{"compound": "monoclinic Sr6TeSe5", "space_group": "C2/m, monoclinic", "system": "T/K = 300", "method": "r2SCAN+rVV10", "median free path (heat carriers) [nm]": 35, "median speed (heat carriers) [km/s]": 2.0, "median lifetime (heat carriers) [ps]": 16}
{"compound": "cubic Ti3AlC4 (titanium aluminum carbide)", "space_group": "Pm-3m, cubic", "system": "T/K = 600", "method": "r2SCAN", "median free path (heat carriers) [nm]": 20, "median speed (heat carriers) [km/s]": 5.1, "median lifetime (heat carriers) [ps]": 4.0}
{"compound": "tetragonal Hg2BaO2Cl2", "space_group": "P4/mbm, tetragonal", "system": "T/K = 300", "method": "r2SCAN", "median free path (heat carriers) [nm]": 20, "median speed (heat carriers) [km/s]": 1.5, "median lifetime (heat carriers) [ps]": 11}
{"compound": "double perovskite BiLaSr2O6", "system": "T/K = 300", "method": "r2SCAN", "median free path (heat carriers) [nm]": 26, "median speed (heat carriers) [km/s]": 2.6, "median lifetime (heat carriers) [ps]": 6.9}
{"compound": "monoclinic HgCd2Se3 (mercury cadmium selenide)", "space_group": "Cc, monoclinic", "system": "T/K = 300", "method": "r2SCAN+rVV10", "median free path (heat carriers) [nm]": 7.3, "median speed (heat carriers) [km/s]": 1.4, "median lifetime (heat carriers) [ps]": 6.2}
{"compound": "double perovskite TmSr2SbO6", "system": "T/K = 600", "method": "r2SCAN", "median free path (heat carriers) [nm]": 14, "median speed (heat carriers) [km/s]": 2.9, "median lifetime (heat carriers) [ps]": 4.5}
{"compound": "2H-MoSeS", "space_group": "P63mc", "system": "at 300 K", "method": "r2SCAN+rVV10", "median free path (heat carriers) [nm]": 140, "median speed (heat carriers) [km/s]": 3.1, "median lifetime (heat carriers) [ps]": 35}
{"compound": "orthorhombic Ba3Ga2N4 (barium gallium nitride)", "space_group": "Pnna, orthorhombic", "system": "T/K = 600", "method": "r2SCAN", "median free path (heat carriers) [nm]": 3.6, "median speed (heat carriers) [km/s]": 2.0, "median lifetime (heat carriers) [ps]": 2.1}